Calculations on BaAg2Ge2 in I4/mmm with r2SCAN yield a calculated density of 7.20 g/cm^3, an E_hull (compound itself excluded from the hull) of 15 meV atom⁻¹, a cohesive energy per atom of 3.47 eV atom⁻¹ and a D(EF) of 0.35 per eV per atom.

Calculations on CsRb4F5 in R-3m with r²SCAN+rVV10 yield a calculated density of 4.18 g/cm^3, an E_hull (compound itself excluded from the hull) of 3 meV atom⁻¹ and a cohesive energy per atom of 3.77 eV atom⁻¹.

Calculations on junitoite (CaZn2Si2O7·H2O) with r²SCAN+rVV10 yield a calculated density of 3.57 g/cm^3, an E_hull (compound itself excluded from the hull) of 1 meV atom⁻¹ and a cohesive energy per atom of 5.24 eV atom⁻¹. Experimentally, CaZn2Si2O7(H2O) (junitoite) has a density of 3.5 g/cm³ (specific gravity of mineral).

Calculations on CsRb2BiF6 in Pmmm, no. 47 with HSE06 yield a calculated density of 5.00 g/cm^3 and an E_hull (compound itself excluded from the hull) of 85 meV atom⁻¹.

Calculations on BaMoO4 in P3, no. 143 with r2SCAN yield a calculated density of 3.89 g/cm^3 and a cohesive energy per atom of 5.82 eV atom⁻¹. In the lab, BaMoO4 (tetragonal, I41/a) shows a density of 5.01 g/cm³ (298 K).

Calculations on RaPtO2 in Cmcm, no. 63 with r2SCAN yield a calculated density of 9.10 g/cm^3, an E_hull (compound itself excluded from the hull) of 38 meV atom⁻¹ and a cohesive energy per atom of 4.90 eV atom⁻¹.

Calculations on Ba2PdWO6 in Fm-3m, no. 225 with PBE yield a calculated density of 7.62 g/cm^3, an E_hull (compound itself excluded from the hull) of 103 meV atom⁻¹ and a cohesive energy per atom of 5.61 eV atom⁻¹.

Calculations on Na2AuBi in Cmme with r2SCAN yield a calculated density of 6.76 g/cm^3, an E_hull (compound itself excluded from the hull) of 33 meV atom⁻¹ and a cohesive energy per atom of 2.38 eV atom⁻¹.

Calculations on VIr8 in I4/mmm with PBE yield a calculated density of 20.47 g/cm^3, an E_hull (compound itself excluded from the hull) of 18 meV atom⁻¹, a cohesive energy per atom of 7.33 eV atom⁻¹ and a D(EF) of 0.86 per eV per atom.

With r2SCAN, we obtain for Li6MgPb2 in P3m1, no. 156 a calculated density of 4.63 g/cm^3, an E_hull (compound itself excluded from the hull) of -4 meV atom⁻¹, a cohesive energy per atom of 2.23 eV atom⁻¹ and a D(EF) of 0.13 per eV per atom.

With PBE, we obtain for KPO2F2 in P21/m, no. 11 a calculated density of 2.14 g/cm^3, an E_hull (compound itself excluded from the hull) of -3 meV atom⁻¹ and a cohesive energy per atom of 4.65 eV atom⁻¹.

With r²SCAN+rVV10, we obtain for RbIF2 in C2/m, no. 12 a calculated density of 4.16 g/cm^3 and a cohesive energy per atom of 3.04 eV atom⁻¹.